DFT results

Task: estimate the PBE+D3 result for triclinic H2IBrO2 in P-1.
Answer: magnetic moment 0.00 Bohr magnetons per atom

Task: estimate the r²SCAN result for La2SnS4 in I-42d.
Answer: magnetic moment 0.00 Bohr magnetons per atom

Q: What does r²SCAN give for rhombohedral Lu2Co15Zn2 in R-3m?
A: The magnetic moment is 1.29 Bohr magnetons per atom.

Task: estimate the r2SCAN+U result for monoclinic FeAl3O6 in Pc.
Answer: magnetic moment 0.00 Bohr magnetons per atom

Task: estimate the GGA-PBE result for monoclinic LiLa2VO6 in P21/c.
Answer: magnetic moment 0.00 Bohr magnetons per atom

Task: estimate the r²SCAN result for orthorhombic K2NaGaP2 in Ibam.
Answer: magnetic moment 0.00 Bohr magnetons per atom

Task: estimate the r²SCAN result for monoclinic CaCr2Se4 in P2/m (remark: the magnetic order is undecided).
Answer: magnetic moment 0.86 Bohr magnetons per atom

Task: estimate the r2SCAN+U result for monoclinic MnPdF4 in P2.
Answer: magnetic moment 0.50 Bohr magnetons per atom